Computed values

Calculations on BiNa₆As (No. 123) with DFT-PBEsol yield a unit cell volume of 199.0 Å³ and a number of atoms in the cell of 8.
With PBE+D3, we obtain for Se (No. 152) a cell volume of 76.97 Å³ and a number of atoms in the cell of 3.
With DFT-PBE, we obtain for CaHfPd7Hg3 (Pm) a cell volume (Z = 1) of 235.7 Å³.
Calculations on Nb6IrSn (Pm-3) with PET-MAD-S 1.6 (machine-learned potential) yield a volume of the unit cell of 143.6 Å³, a number of atoms in the cell of 8 and a volume per atom of 17.95 Å³.